Within RPBE, a (110) slab of cubic LiAlSi in F4̄3m, no. 216 is found to have an energy of hydrogen adsorption with the revised Perdew–Burke–Ernzerhof (RPBE) functional of -0.11 eV.
Within RPBE, a (112̄2) slab of hexagonal LiV₂Te₃ in P6₃22, no. 182 (slab: large) is found to have an energy of hydrogen adsorption with the revised Perdew–Burke–Ernzerhof (RPBE) functional of -0.27 eV.